First-principles data

Experiment gives BaF2 (Fm-3m) a zone-centre TO phonon of 184 cm⁻¹ (fluorite, F1u mode, infrared). Calculations on frankdicksonite (BaF2) with optB86b-vdW yield a TO phonon at Γ of 183 cm⁻¹. In experiments on TlCl (Pm-3m), the zone-centre TO phonon is 63 cm⁻¹ (infrared reflectivity oscillator fit). With AM05, we obtain for CsCl-type TlCl a TO phonon at Γ of 27.6 cm⁻¹. In the lab, MgO (Fm-3m) shows a zone-centre TO phonon of 398 cm⁻¹ (rock-salt). Calculations on rock-salt MgO with RPBE yield a TO phonon at Γ of 346 cm⁻¹.